Computed values

Task: estimate the r2SCAN result for the vanadium rhodium silicide V12RhSi3 in Pmmm.
Answer: elastic constant (C44) 99.3 GPa, elastic constant (C55) 101 GPa and elastic constant (C66) 93.6 GPa

Q: What does HSE06 give for Si on N's site next to interstitial H in β-Si3N4 in P63/m?
A: The transition level above valence band (+2/0) is 1.78 eV, the transition level below conduction band (+2/0) is 4.00 eV, the transition level above valence band (0/-2) is 4.49 eV and the transition level below conduction band (0/-2) is 1.29 eV.

Q: What does r2SCAN give for As2 O2 Sr2 Zn3 in I4/mmm?
A: The bulk modulus is 75 GPa.

Task: estimate the r2SCAN result for ordered In0.5GaAl0.5O3 in C2/c (calculated at 300 K).
Answer: frequency below which heat is carried (50%) 69 cm-1 and frequency below which heat is carried (90%) 158 cm-1

Task: estimate the r2SCAN+U result for the niobium tungsten oxide Nb9WO25 in P4/n.
Answer: volume 13.8 Å³ per atom

Q: What does HSE06+D3 give for Al8 C5 S2 in R-3m?
A: The calculated band gap is 2.15 eV.

Task: estimate the r2SCAN+rVV10 result for Rh(111)/LiTaO3(10−10).
Answer: spacing 2.05 Å

Task: estimate the r2SCAN result for O6 Sb1 Ta1 Ti1 in P-1.
Answer: energy above hull 8 meV/atom, cohesive energy 6.30 eV/atom, density 6.71 g/cm³ and formation energy with spin-orbit coupling -2.710 eV/atom

Task: estimate the r2SCAN0 result for HgZnO2 in R3m.
Answer: calculated smallest direct gap 0.855 eV

Task: estimate the r2SCAN result for an ordered AgIn0.5Ga0.5O2(10-10) slab in P-3m1 (AgO2-terminated, with InGa beneath).
Answer: filled surface states above valence top 0.20 eV and tensile surface stress averaged over directions 1.8 N/m

Q: What does r2SCAN+rVV10 give for Cu2 Hg1 S1 Se3 Si1 in Cm?
A: The net magnetic moment is 0.00 μB per atom.

Task: estimate the r2SCAN result for an ordered Ge0.125Si0.875C(21-30) slab in P3m1.
Answer: surface energy 2.73 J/m²